{"formula": "PdGeF₆", "sg": "P-31c", "xc": "r²SCAN", "11 component of the elastic stiffness tensor in Voigt notation [GPa]": 82.1, "12 component of the elastic stiffness tensor in Voigt notation [GPa]": 28.3, "13 component of the elastic stiffness tensor in Voigt notation [GPa]": 39.3, "33 component of the elastic stiffness tensor in Voigt notation [GPa]": 95.9, "44 component of the elastic stiffness tensor in Voigt notation [GPa]": 46.5, "15 component of the elastic stiffness tensor in Voigt notation [GPa]": -16.3}
{"formula": "RbBiMnI₆", "sg": "P312", "xc": "r2SCAN+U+rVV10", "splitting between the top valence band and the next same-spin band [eV]": 0.00}
{"formula": "Cu₂In", "sg": "Cmcm", "xc": "LDA", "N(E) within ~0.2 eV of E_F [states/eV per atom]": 0.263}
{"formula": "La₂ScPt₄Zn₃", "sg": "P-4m2", "xc": "r²SCAN", "calculated band gap including spin-orbit coupling [eV]": 0.00}
{"formula": "ZnIn₃AsTe₄", "sg": "P1", "xc": "r2SCAN with spin–orbit coupling", "remark": "The undoped crystal's own electrons and holes change the coefficient by 10 μV/K or more up to 10¹⁸ per cm³ at 900 K, and the second set's often at heavier doping and lower temperature too. Those values hang on the gap, and on giving electrons and holes the same relaxation time. r2SCAN usually makes a gap too narrow. HSE06 gives these bands a gap of 1.20 eV", "S (undoped, 600 K) [μV/K]": -488, "S (undoped, 900 K) [μV/K]": -307}
{"formula": "TiIrGeSi", "sg": "P4mm", "case": "at the lattice parameters of RuIrGeSi", "xc": "GGA-PBEsol", "N(E) within ~0.2 eV of E_F [states/eV per atom]": 0.539, "average band velocity magnitude at E_F [10⁵ m/s]": 3.800, "direction-averaged ω_p [eV]": 4.720, "unscreened plasma energy in the basal plane [eV]": 4.919, "c-axis unscreened plasma energy [eV]": 4.295, "(ρλ)_avg over directions [10⁻¹⁶ Ω m²]": 12.19}
{"formula": "HfTaSi", "sg": "P4/nmm", "xc": "HSE", "N(E) within ~0.2 eV of E_F [states/eV per atom]": 0.306}
{"formula": "MgIn2F4", "sg": "I4/mmm", "xc": "r2SCAN with spin–orbit coupling", "spin splitting ΔE_VB [meV]": 0.00, "VB spin-splitting coefficient α [eV Å]": 0.00, "conduction-band spin splitting [meV]": 0.00, "conduction band spin splitting parameter α_c [eV Å]": 0.00}
{"formula": "SrGe2O5", "sg": "Cmce", "xc": "r2SCAN shifted to the HSE06 gap", "energy at which direct absorption first reaches 1 per micrometre [eV]": 4.45, "calculated optical absorption onset relative to E_g [eV]": 0.34, "energy at which direct absorption first reaches 10 per micrometre [eV]": 6.07, "589 nm absorption coefficient due to k-conserving transitions [per μm]": 0.00, "theoretical maximum power conversion efficiency of a 0.5 μm thick solar cell from direct absorption [%]": 0.0}
{"formula": "BC8 Si", "case": "(001) biaxial strain, ε = -2%", "xc": "PET-OMat-S (machine-learned potential)", "E(ε) − E(0) [meV atom⁻¹]": 8.317, "average in-plane normal stress (+ tensile, − compressive) [GPa]": -3.791}
{"formula": "GdH₂Br", "sg": "R-3m", "xc": "HSE", "calculated energy gap [eV]": 2.54, "lab value": "GdH2Br (phase not stated): band gap = 2.66 eV"}
{"formula": "Tl₃NpTe₄", "sg": "Cmmm", "xc": "r2SCAN+rVV10", "electronic density of states N(E_F) with SO coupling [per eV per atom]": 0.46}
{"formula": "InTa₅S₈", "sg": "C2/m", "xc": "r²SCAN", "In 5s electron count per atom (filled states)": 1.7, "mean energy of the filled indium 5s states measured from the Fermi level [eV]": -4.12, "In 5p electron count per atom (filled states)": 1.0, "Ta 5d electron count per atom (filled states)": 4.0, "mean energy of the filled tantalum 5d states measured from the Fermi level [eV]": -3.81, "S 3p electron count per atom (filled states)": 4.5}
{"formula": "Cd₂(SO₄)(OH)₂", "sg": "C2/c", "case": "Li interstitial defect (Liᵢ)", "xc": "r2SCAN with HSE06 band edges", "remark": "further charges may be stable", "number of unpaired spins in charge state +1": 0.00, "number of unpaired spins in charge state 0": 1}
{"formula": "InAu2Sb3", "sg": "Imm2", "xc": "GGA-PBEsol", "N(E) within ~0.2 eV of E_F [states/eV per atom]": 0.458}
{"formula": "TiSi3O8", "sg": "P2/m", "xc": "r²SCAN", "average of the 6 shortest interatomic distances from the Ti site [Å]": 1.930}